Calculated properties

- lead sulfide (Pnma): HSE06 + SOC intrinsic Seebeck coefficient at 900 K with DOS scattering -202 uV/K
- Zr2Pd2AlSb (I-42d): r2SCAN + SOC (remark: The undoped crystal's own electrons and holes change the coefficient by 10 μV/K or more up to 10¹⁹ per cm³ at 600 K and up to 10²⁰ at 900 K, and the second set's often at heavier doping and lower temperature too. Those values, of which some even have their sign reversed, hang on the gap, and on giving electrons and holes the same relaxation time. HSE06 gives these bands a gap of 0.79 eV) intrinsic Seebeck coefficient at 600 K with DOS scattering -549 uV/K, intrinsic Seebeck coefficient at 900 K with DOS scattering -389 uV/K
- NiRhP (P4/nmm): r2SCAN + SOC (remark: The undoped crystal's own electrons and holes change the coefficient by 10 μV/K or more up to 10²¹ per cm³ at 300 K, up to 10²¹ at 600 K and up to 10²¹ at 900 K, and the second set's often at heavier doping and lower temperature too. Those values, of which some even have their sign reversed, hang on the overlap, and on giving electrons and holes the same relaxation time. r2SCAN can close a real gap) intrinsic Seebeck coefficient at 300 K with DOS scattering -6 uV/K, intrinsic Seebeck coefficient at 600 K with DOS scattering -12 uV/K, intrinsic Seebeck coefficient at 900 K with DOS scattering -18 uV/K
- TmRh3C (Pm-3m): HSE intrinsic Seebeck coefficient at 300 K with DOS scattering 14 uV/K, intrinsic Seebeck coefficient at 600 K with DOS scattering 14 uV/K, intrinsic Seebeck coefficient at 900 K with DOS scattering 9 uV/K
- ordered Mg0.2Zn0.8Te (P3m1): r2SCAN + SOC intrinsic Seebeck coefficient at 900 K with DOS scattering -848 uV/K
- rutile platinum dioxide (P42/mnm): r2SCAN + SOC (remark: The undoped crystal's own electrons and holes change the coefficient by 10 μV/K or more up to 10²¹ per cm³ at 300 K, up to 10²¹ at 600 K and up to 10²¹ at 900 K, and the second set's often at heavier doping and lower temperature too. Those values, of which some even have their sign reversed, hang on the overlap, and on giving electrons and holes the same relaxation time. r2SCAN can close a real gap. HSE06 gives these bands a gap of 0.74 eV) intrinsic Seebeck coefficient at 300 K with DOS scattering 10 uV/K, intrinsic Seebeck coefficient at 600 K with DOS scattering -23 uV/K, intrinsic Seebeck coefficient at 900 K with DOS scattering -61 uV/K
- Tl2HgSnSe4 (I-42m): r2SCAN + SOC (remark: The undoped crystal's own electrons and holes change the coefficient by 10 μV/K or more up to 10¹⁹ per cm³ at 900 K, and the second set's often at heavier doping and lower temperature too. Those values hang on the gap, and on giving electrons and holes the same relaxation time. r2SCAN usually makes a gap too narrow. HSE06 gives these bands a gap of 0.91 eV) intrinsic Seebeck coefficient at 600 K with DOS scattering 224 uV/K, intrinsic Seebeck coefficient at 900 K with DOS scattering 144 uV/K
- Ag2CdSiTe3S (Cm): HSE06 + SOC intrinsic Seebeck coefficient at 600 K with DOS scattering -937 uV/K, intrinsic Seebeck coefficient at 900 K with DOS scattering -623 uV/K
- Ga7Te10 (R32): r2SCAN + SOC (remark: The undoped crystal's own electrons and holes change the coefficient by 10 μV/K or more up to 10¹⁹ per cm³ at 900 K, and the second set's often at heavier doping and lower temperature too. Those values hang on the gap, and on giving electrons and holes the same relaxation time. r2SCAN usually makes a gap too narrow. In the DFT code and without spin-orbit coupling, HSE06 gives these bands a gap of 1.58 eV) intrinsic Seebeck coefficient at 600 K with DOS scattering -125 uV/K, intrinsic Seebeck coefficient at 900 K with DOS scattering -96 uV/K
- Sr4BiSbO (I4mm): r2SCAN + SOC (remark: The undoped crystal's own electrons and holes change the coefficient by 10 μV/K or more up to 10¹⁸ per cm³ at 900 K, and the second set's often at heavier doping and lower temperature too. Those values hang on the gap, and on giving electrons and holes the same relaxation time. r2SCAN usually makes a gap too narrow. HSE06 gives these bands a gap of 1.11 eV) intrinsic Seebeck coefficient at 600 K with DOS scattering -491 uV/K, intrinsic Seebeck coefficient at 900 K with DOS scattering -352 uV/K
- ordered W0.5Mo0.5Se2 (P-6m2): r2SCAN + SOC (remark: The undoped crystal's own electrons and holes change the coefficient by 10 μV/K or more up to 10¹⁸ per cm³ at 900 K, and the second set's often at heavier doping and lower temperature too. Those values hang on the gap, and on giving electrons and holes the same relaxation time. r2SCAN usually makes a gap too narrow. HSE06 gives these bands a gap of 1.27 eV) intrinsic Seebeck coefficient at 600 K with DOS scattering 376 uV/K, intrinsic Seebeck coefficient at 900 K with DOS scattering 323 uV/K
- Cu2HgSiS4 (I-42m): HSE06 + SOC intrinsic Seebeck coefficient at 900 K with DOS scattering -853 uV/K
- Cu2HgSiSe4 (I-42m): r2SCAN + SOC (remark: The undoped crystal's own electrons and holes change the coefficient by 10 μV/K or more up to 10¹⁸ per cm³ at 300 K, up to 10¹⁹ at 600 K and up to 10²⁰ at 900 K, and the second set's often at heavier doping and lower temperature too. Those values, of which some even have their sign reversed, hang on the gap, and on giving electrons and holes the same relaxation time. r2SCAN usually makes a gap too narrow. HSE06 gives these bands a gap of 0.88 eV) intrinsic Seebeck coefficient at 300 K with DOS scattering -284 uV/K, intrinsic Seebeck coefficient at 600 K with DOS scattering -130 uV/K, intrinsic Seebeck coefficient at 900 K with DOS scattering -84 uV/K
- chalcopyrite In0.5Ga0.5As: r2SCAN + SOC (remark: The undoped crystal's own electrons and holes change the coefficient by 10 μV/K or more up to 10¹⁸ per cm³ at 600 K and up to 10¹⁹ at 900 K, and the second set's often at heavier doping and lower temperature too. Those values, of which some even have their sign reversed, hang on the gap, and on giving electrons and holes the same relaxation time. r2SCAN usually makes a gap too narrow. HSE06 gives these bands a gap of 0.80 eV) intrinsic Seebeck coefficient at 300 K with DOS scattering -689 uV/K, intrinsic Seebeck coefficient at 600 K with DOS scattering -320 uV/K, intrinsic Seebeck coefficient at 900 K with DOS scattering -201 uV/K
- Cu2InAlSe3S (P1): r2SCAN + SOC (remark: The undoped crystal's own electrons and holes change the coefficient by 10 μV/K or more up to 10¹⁹ per cm³ at 900 K, and the second set's often at heavier doping and lower temperature too. Those values hang on the gap, and on giving electrons and holes the same relaxation time. r2SCAN usually makes a gap too narrow. HSE06 gives these bands a gap of 1.55 eV) intrinsic Seebeck coefficient at 600 K with DOS scattering -632 uV/K, intrinsic Seebeck coefficient at 900 K with DOS scattering -399 uV/K
- Ba2Ag2HfSe5 (C2/m): r2SCAN + SOC (remark: The undoped crystal's own electrons and holes change the coefficient by 10 μV/K or more up to 10¹⁸ per cm³ at 600 K and up to 10¹⁹ at 900 K, and the second set's often at heavier doping and lower temperature too. Those values, of which some even have their sign reversed, hang on the gap, and on giving electrons and holes the same relaxation time. r2SCAN usually makes a gap too narrow. HSE06 gives these bands a gap of 0.85 eV) intrinsic Seebeck coefficient at 300 K with DOS scattering 254 uV/K, intrinsic Seebeck coefficient at 600 K with DOS scattering 94 uV/K, intrinsic Seebeck coefficient at 900 K with DOS scattering 6 uV/K